Simulation summary

With r²SCAN+rVV10, we obtain for BaSb2B2O7 (space group R32) a volume of 13.6 Å³/atom.